formula & space group & method & remark & result & experimental value \\
\hline
tetragonal Ru₄CaO₈ & I4/m & r²SCAN & - & largest atomic moment 0.21 μB; magnetisation 0.12 T; size of the spin polarisation at Fermi level 1 %; lead of parallel spins over the best other order 5.7 meV per magnetic atom & - \\
rhombohedral Be₃CuTiSc & R3m & r²SCAN & - & largest atomic moment 0.81 μB; magnetisation 0.00 T; size of the spin polarisation at Fermi level 0.0 %; lead of parallel spins over the best other order -18 meV per magnetic atom & - \\
hexagonal CrB₃S₆ & P6₃/m & r²SCAN & - & largest atomic moment 2.76 μB; magnetisation 0.00 T; lead of parallel spins over the best other order -7 meV per magnetic atom & - \\
tetragonal Mn₃Sr₂P₂S₂ & P4/nmm & r2SCAN+rVV10 & - & largest atomic moment 3.78 μB; magnetisation 0.00 T; size of the spin polarisation at Fermi level 0.0 %; lead of parallel spins over the best other order -492 meV per magnetic atom & - \\
tetragonal Cu₃NiYLu₅ & P4mm & r²SCAN & the magnetic order is undecided & largest atomic moment 0.18 μB; lead of parallel spins over the best other order -1.1 meV per magnetic atom & - \\
TcSe2O6 & Imm2 & r2SCAN+rVV10 & - & largest atomic moment 1.27 μB; magnetisation 0.00 T; lead of parallel spins over the best other order -316 meV per magnetic atom & - \\
Eu2(OH)F3 & Pmn21 & r²SCAN & the magnetic order is undecided & largest atomic moment 6.76 μB; magnetisation 1.79 T; lead of parallel spins over the best other order 0.0 meV per magnetic atom & - \\
triclinic Ca₂AgP₂O₈ & P1̄ & r²SCAN & - & largest atomic moment 0.44 μB; magnetisation 0.00 T; lead of parallel spins over the best other order -43 meV per magnetic atom & - \\
hexagonal Be₃Co₂Gd & P6/mmm & r²SCAN & - & largest atomic moment 7.12 μB; magnetisation 0.00 T; size of the spin polarisation at Fermi level 0.0 %; lead of parallel spins over the best other order -20.9 meV per magnetic atom & - \\
Fe15MoO24 & P-3m1 & r2SCAN+U & - & largest atomic moment 3.92 μB & - \\
rhombohedral MoNiF₆ & R3̄ & r²SCAN & - & largest atomic moment 1.70 μB; magnetisation 0.00 T & - \\
tetragonal UPa₂Ge & P4/mmm & r²SCAN & - & largest atomic moment 1.37 μB; magnetisation 0.00 T; size of the spin polarisation at Fermi level 0.0 %; lead of parallel spins over the best other order -74 meV per magnetic atom & - \\
tetragonal Ru₂CeSi₂ & I4/mmm & r²SCAN & - & largest atomic moment 0.83 μB; magnetisation 0.13 T; size of the spin polarisation at Fermi level 34 %; lead of parallel spins over the best other order 16 meV per magnetic atom & - \\
CsCu3O4 & P4/mmm & r²SCAN & - & largest atomic moment 0.53 μB; magnetisation 0.00 T; lead of parallel spins over the best other order -97 meV per magnetic atom & - \\
rhombohedral CrCaF₆ & R3̄ & r2SCAN+U & the magnetic order is undecided & largest atomic moment 1.64 μB; magnetisation 0.20 T; lead of parallel spins over the best other order 0.0 meV per magnetic atom & - \\
cubic InAuLa₂ & Fm3̄m & GGA-PBE & - & largest atomic moment 0.05 μB; magnetisation 0.02 T; size of the spin polarisation at Fermi level 26 %; lead of parallel spins over the best other order 0.0 meV per magnetic atom & - \\
double perovskite barium nickel tungstate & - & r²SCAN & - & largest atomic moment 1.68 μB; magnetisation 0.00 T; lead of parallel spins over the best other order -21 meV per magnetic atom & ordered moment = 2.3 μB (perovskite, for Ni, neutron diffraction) \\
orthorhombic VLiF₃ & Cmc2₁ & r2SCAN+U & - & largest atomic moment 2.25 μB; magnetisation 0.00 T; lead of parallel spins over the best other order -15 meV per magnetic atom & - \\
CsMn2SnO6 & Pm & GGA-PBE & - & largest atomic moment 3.10 μB; magnetisation 0.00 T; lead of parallel spins over the best other order -31 meV per magnetic atom & - \\
rhombohedral nickel trifluoride & R3̄c & r²SCAN & - & largest atomic moment 0.93 μB; magnetisation 0.27 T; size of the spin polarisation at Fermi level 100 %; lead of parallel spins over the best other order 40 meV per magnetic atom & - \\
monoclinic MnCuNa₂F₆ & P2₁/c & r²SCAN & the magnetic order is undecided & largest atomic moment 3.99 μB; magnetisation 0.39 T; lead of parallel spins over the best other order -132 meV per magnetic atom & - \\
triclinic Cr₂La₂O₅N & P1 & r2SCAN+rVV10 & - & largest atomic moment 2.28 μB; magnetisation 0.20 T; lead of parallel spins over the best other order -54 meV per magnetic atom & - \\
rhombohedral Al₃FeY₂ & R3̄m & r²SCAN & - & largest atomic moment 2.86 μB; magnetisation 0.27 T; size of the spin polarisation at Fermi level 19 %; lead of parallel spins over the best other order 15 meV per magnetic atom & - \\
tetragonal Ni₂CoMn & P4/mmm & r²SCAN & - & largest atomic moment 3.54 μB; magnetisation 1.76 T; size of the spin polarisation at Fermi level 39 %; lead of parallel spins over the best other order 100 meV per magnetic atom & - \\